Computed values

## tetragonal CaSnBi2 (No. 122)
r²SCAN+rVV10 results
magnetic moment: 0.00 μB/formula unit

## tetragonal BaTlInGa2 (No. 119)
DFT-r2SCAN results
magnetic moment: 0.00 μB/formula unit